First-principles data

crystal, method, shortest interatomic distance across the interface [Å], interface dipole [eV]
Im-3m W(110) on P21/c Ca3WO6(010), r2SCAN+rVV10, 2.07, 1.69